At the r²SCAN level, SnSiO4 (space group Cmmm) shows a unit cell volume of 118.2 Å³ and a number of atoms in the cell of 12.

At the MACE-MPA-0 (machine-learned potential) level, YIn2GaN4 (space group #139) shows a cell volume (16 atoms) of 204.3 Å³ and a volume per atom of 12.77 Å³.

According to r²SCAN, Ra4Sr2Al9 (space group #166) has a unit-cell volume (hexagonal axes) of 1353 Å³ and a number of formula units Z of 3.

At the PBEsol level, NbTeF2 (space group #123) shows a conventional cell volume of 87.93 Å³, a number of atoms in the cell of 4 and a volume per atom of 21.98 Å³.

At the LDA level, MgZnSn2Se3Te (space group #8) shows a unit cell volume of 408.5 Å³ and a number of atoms in the cell of 16.

According to SevenNet-l3i5 (machine-learned potential), CoNiGeSi (space group #4) has a cell volume (8 atoms) of 95.31 Å³.

According to HSE06, Au4In7Cu (space group P-43m) has a conventional cell volume of 274.2 Å³ and a number of atoms in the cell of 12.

According to PET-OMAD-S (machine-learned potential), ruarsite (RuAsS) (space group #14) has a unit cell volume of 191.3 Å³, a number of formula units Z of 4 and a volume per atom of 15.94 Å³.